Computed values

Calculations on the (10-11) surface of Mo3N2 (space group R-3c) (6.2 Å film) with r2SCAN meta-GGA yield a vacuum work function of 4.05 eV.

With HSE06 hybrid DFT, we obtain for RbKTeSe₄ (space group Cm) a calculated E_gap of 1.58 eV.

With r²SCAN+rVV10, we obtain for a (301) slab of TmRhO₃ (space group Pnma) (remark: may be polar) a surface formation energy of 2.36 J/m^2.

Calculations on cubic Ir(111) grown on cubic HfO₂(111) with r²SCAN+rVV10 yield a minimum atom–atom distance between film and substrate of 2.12 Å and an interface dipole of 0.57 eV.

Calculations on SrCaAuSi₃ (space group Fmmm) with r2SCAN meta-GGA yield a total DOS at the Fermi energy calculated with SOC of 0.13 per eV per atom.

Calculations on MgSiTeO₆ (space group P3̄1c) (at 600 K) with r2SCAN meta-GGA yield a frequency at which the normalised accumulated lattice thermal conductivity for 100 nm crystallites reaches 50% of 120 cm-1 and a frequency at which the normalised accumulated lattice thermal conductivity for 100 nm crystallites reaches 90% of 313 cm-1.

With r2SCAN meta-GGA, we obtain for Mg₂La₂Pd (space group I4/mmm) a V/N of 27.3 Å³ per atom.

With r2SCAN meta-GGA, we obtain for Y6NiZn5 (space group Cmmm) a bulk modulus K of 68 GPa.